* SnGe2SiO8 (P3, trigonal): DFT (PBE) volume of the conventional unit cell 227.1 Å³, number of formula units Z 1
* PtAu5 (P4/mmm, tetragonal): EAM (force field) volume of the conventional unit cell (Z = 1) 100.0 Å³